Simulation summary

We ran r²SCAN+rVV10 on InGaN<sub>2</sub>(100) [wurtzite (11-20)] with an AgCuS(010) overlayer and found that its ideal work of separation is 1.22 J m⁻², its minimum atom–atom distance between film and substrate is 1.74 angstrom and its interface dipole is 1.24 eV.
When Y<sub>3</sub>TaO<sub>7</sub>(110) with a SrZrN<sub>2</sub>(10-14) overlayer is calculated with r²SCAN+rVV10, the ideal work of separation is 1.33 J m⁻² and the minimum atom–atom distance between film and substrate is 2.23 angstrom.
We ran r²SCAN+rVV10 on Ba<sub>4</sub>Sb<sub>2</sub>O(001) with a VNi<sub>3</sub>(001) overlayer (remark: this method failed a lab check: work of separation) and found that its ideal work of separation is 1.77 J m⁻².
We ran r²SCAN+rVV10 on Ge(111) with a LiF(100) overlayer, coincidence cell 3 and found that its ideal work of separation is 0.262 J m⁻², its minimum atom–atom distance between film and substrate is 2.06 angstrom and its interface dipole is -1.75 eV.
When Fm-3m MgO(100) on P21/c Ag2SiS3(001) is calculated with r²SCAN+rVV10, the ideal work of separation is 0.473 J m⁻², the minimum atom–atom distance between film and substrate is 2.39 angstrom and the interface dipole is -0.840 eV.
When Cu<sub>2</sub>CdSiTe<sub>4</sub>(001) with an InGaAs<sub>2</sub>(100) [zincblende (110)] overlayer is calculated with r²SCAN+rVV10, the ideal work of separation is 0.49 J m⁻², the minimum atom–atom distance between film and substrate is 2.33 angstrom and the interface dipole is -0.04 eV.
When BaWO<sub>4</sub>(101) with a tetragonal GeO<sub>2</sub>(100) overlayer is calculated with r²SCAN+rVV10, the ideal work of separation is 0.23 J m⁻², the minimum atom–atom distance between film and substrate is 2.84 angstrom and the interface dipole is 0.13 eV.
When TiO<sub>2</sub>(100) (P4<sub>2</sub>/mnm) with a trigonal La<sub>2</sub>O<sub>3</sub>(01-11) overlayer is calculated with r²SCAN+rVV10, the ideal work of separation is 1.22 J m⁻², the minimum atom–atom distance between film and substrate is 1.73 angstrom and the interface dipole is -1.62 eV.
When Au(111) on CaMoO4(001) (scheelite structure) is calculated with r²SCAN+rVV10 (remark: this method failed a lab check: a work of adhesion's change between two substrates), the ideal work of separation is 0.48 J m⁻², the adhesion work (no more than twice the surface energy of the metal) is 0.48 J m⁻² and the angle of contact is 128 °.
We ran r²SCAN+rVV10 on Nb<sub>2</sub>O<sub>5</sub>(100) with a Li<sub>2</sub>O(111) overlayer and found that its ideal work of separation is 1.14 J m⁻², its minimum atom–atom distance between film and substrate is 1.88 angstrom and its interface dipole is -3.19 eV.
When Dy<sub>2</sub>O<sub>3</sub>(110) with a Hf<sub>2</sub>S(0001) overlayer is calculated with r²SCAN+rVV10 (remark: this method failed a lab check: work of separation), the ideal work of separation is 1.78 J m⁻².
When Pm-3m LuMg(110) on P213 RuSi(110) is calculated with r²SCAN+rVV10 (remark: this method failed a lab check: work of separation), the ideal work of separation is 3.45 J m⁻².
We ran r²SCAN+rVV10 on Ir(001) on ZrSiO4(100) (zircon structure) (remark: this method failed a lab check: a work of adhesion's change between two substrates) and found that its ideal work of separation is 1.27 J m⁻², its adhesion work (no more than twice the surface energy of the metal) is 1.27 J m⁻² and its angle of contact is 130 °.
When P42/mmc PtS(101) on I4/mmm Ca4P2O(001) is calculated with r²SCAN+rVV10, the ideal work of separation is 1.17 J m⁻², the minimum atom–atom distance between film and substrate is 2.23 angstrom and the interface dipole is 2.34 eV.
We ran r²SCAN+rVV10 on MgF<sub>2</sub>(110) with a hexagonal CdS(10-10) overlayer and found that its ideal work of separation is 0.871 J m⁻², its minimum atom–atom distance between film and substrate is 2.29 angstrom and its interface dipole is -0.382 eV.
We ran r²SCAN+rVV10 on P<sub>2</sub>O<sub>5</sub>(100) with a tetragonal BaTiO<sub>3</sub>(110) overlayer and found that its ideal work of separation is 1.18 J m⁻², its minimum atom–atom distance between film and substrate is 1.50 angstrom and its interface dipole is -2.16 eV.